First-principles data

Li4Tm3YS8 (R-3m)
functional: r²SCAN shifted to the HSE06 gap
long-wavelength index of refraction: 2.31
high-frequency relative permittivity: 5.36
real refractive index (589 nm): 2.43
long-wavelength refractive-index anisotropy: 0.092
double refraction for 589 nm light: 0.114
Abbe number V$_d$: 16

Au7In2Ge2 (C2/m)
functional: r2SCAN
imaginary part of the interband dielectric function at 0.5 eV: 120
imaginary part of the interband dielectric function at 0.75 eV: 81
imaginary part of the interband dielectric function at 1 eV: 57
imaginary part of the interband dielectric function at 1.25 eV: 46
imaginary part of the interband dielectric function at 1.5 eV: 40
imaginary part of the interband dielectric function at 2 eV: 26

Hg$_3$BeSe$_4$ (I$\bar{4}$2m), electron transport
functional: r²SCAN+SOC
remark: The undoped crystal's own electrons and holes change the coefficient by 10 μV/K or more up to 10¹⁸ per cm³ at 600 K and up to 10¹⁸ at 900 K, and the second set's often at heavier doping and lower temperature too. Those values hang on the gap, and on giving electrons and holes the same relaxation time. r2SCAN usually makes a gap too narrow. HSE06 gives these bands a gap of 0.71 eV
thermopower S with 1e+18 carriers/cm³ at 600 K: -185 uV/K
thermopower S with 1e+19 carriers/cm³ at 600 K: -88 uV/K

SrLaAuS$_3$ (P2$_1$/m)
functional: r²SCAN+rVV10
mean atoms-in-molecules (AIM) charge on Sr: 1.54 e
mean atoms-in-molecules (AIM) charge on La: 1.89 e
mean atoms-in-molecules (AIM) charge on Au: -0.02 e
mean atoms-in-molecules (AIM) charge on S: -1.14 e